Simulation summary

## amorphous Ti$_{0.3333}$O$_{0.6667}$, interstitial Ag atom
DFT-HSE06 results
remark: this method failed its lab check; a learned potential made the glass; the carrier often lies away from the defect
standard deviation of the (+1/0) charge transition level above the VBM across sites: 0.11 eV
standard deviation of the (0/-1) charge transition level above the VBM across sites: 0.19 eV
standard deviation of the (+1/-1) charge transition level above the VBM across sites: 0.05 eV